Calculated properties

Formula & Symmetry & Method & Result \\
\hline
Cd3RbCs4F12 & Im-3m & r²SCAN & saturation magnetic polarisation Js 0.030 T; spin polarisation at the Fermi level -96 % \\
Zr6NiBr15 & Im-3m & r2SCAN+rVV10 & saturation magnetic polarisation Js 0.019 T; spin polarisation at the Fermi level 94 % \\
TiYLa & P4/nmm & r²SCAN & saturation magnetic polarisation Js 0.089 T; spin polarisation at the Fermi level -27 % \\
EuRbCs2Cl6 & R-3m & r2SCAN+rVV10 & saturation magnetic polarisation Js 0.18 T \\
ZrMn3P2 & C2/m & r²SCAN & saturation magnetic polarisation Js 0.45 T; spin polarisation at the Fermi level 27 % \\
Ga5Ru6Zr & Cmmm & r²SCAN & saturation magnetic polarisation Js 0.018 T; spin polarisation at the Fermi level -5 % \\
Pd14MnCr & P4/mmm & r²SCAN & saturation magnetic polarisation Js 0.18 T; spin polarisation at the Fermi level -46 % \\
PuInOS2 & P4/nmm & r²SCAN & saturation magnetic polarisation Js 0.55 T; spin polarisation at the Fermi level 70 % \\
Fe15Si & Pm-3m & r²SCAN & saturation magnetic polarisation Js 2.42 T; spin polarisation at the Fermi level -38 % \\
UCe2S5 & Pnma & r²SCAN & saturation magnetic polarisation Js 0.25 T \\
NpMnZn2O6 & R-3 & r2SCAN+U & saturation magnetic polarisation Js 0.58 T \\
NpCsGeI6 & C2 & r2SCAN+U & saturation magnetic polarisation Js 0.099 T \\
KPuO11N3 & C2/c & r2SCAN+U & saturation magnetic polarisation Js 0.10 T \\
LaY3In2 & Pmc21 & r²SCAN & saturation magnetic polarisation Js 0.12 T; spin polarisation at the Fermi level 50 % \\
PtCo2Hf2 & P4/mbm & r²SCAN & saturation magnetic polarisation Js 0.22 T; spin polarisation at the Fermi level 8 % \\
Ru2AgRbO8 & C2/m & r²SCAN & saturation magnetic polarisation Js 0.11 T; spin polarisation at the Fermi level 100 % \\
V4Cu3S8 & Cm & r²SCAN & saturation magnetic polarisation Js 0.32 T; spin polarisation at the Fermi level 100 % \\
MoYO3 & Pnma & r2SCAN+U & saturation magnetic polarisation Js 0.00 T; min(E_non-FM) − EFM -59 meV per magnetic atom \\
PuLiCsS3 & P21/m & r2SCAN+rVV10 & saturation magnetic polarisation Js 0.28 T \\
Al3GaEu & I4mm & r²SCAN & saturation magnetic polarisation Js 0.80 T; spin polarisation at the Fermi level 21 % \\
κ-FeMo4Zr9 & - & r²SCAN & saturation magnetic polarisation Js 0.046 T; spin polarisation at the Fermi level -6 % \\
YK2F6 & P-62m & r²SCAN & saturation magnetic polarisation Js 0.087 T; spin polarisation at the Fermi level -100 % \\
NiSc3Y3Te2 & P-62m & r²SCAN & saturation magnetic polarisation Js 0.066 T; spin polarisation at the Fermi level -13 % \\
MnRbCs2F6 & I4/m & r2SCAN+U & saturation magnetic polarisation Js 0.24 T \\
IrCrO4 & Cmmm & r2SCAN+U & saturation magnetic polarisation Js 0.31 T; spin polarisation at the Fermi level 1 % \\
NiFe3Ti4 & Pmmm & r²SCAN & saturation magnetic polarisation Js 0.16 T; spin polarisation at the Fermi level 26 % \\
AmIrH6 & R-3m & r²SCAN & saturation magnetic polarisation Js 0.99 T; spin polarisation at the Fermi level 100 % \\
CeAg2CsCl6 & R-3 & r2SCAN+U & saturation magnetic polarisation Js 0.034 T \\
SrCu3Rh4O12 & Im-3 & r²SCAN & saturation magnetic polarisation Js 0.057 T; spin polarisation at the Fermi level -90 % \\
La4MgFe & Immm & r²SCAN & saturation magnetic polarisation Js 0.047 T; spin polarisation at the Fermi level -5 % \\
ZnFe2Mn & P4/mmm & r²SCAN & saturation magnetic polarisation Js 2.00 T; spin polarisation at the Fermi level -49 % \\
VU2Tl3Se6 & C2/m & r2SCAN+rVV10 & saturation magnetic polarisation Js 0.28 T \\